{"compound": "iridium monoboride", "space_group": "P6_3/mmc", "method": "DFT-r2SCAN", "DOS at EF [per eV per atom]": 0.14}
{"compound": "GaPdCa", "space_group": "Pnma", "method": "DFT-r2SCAN", "DOS at EF [per eV per atom]": 0.57}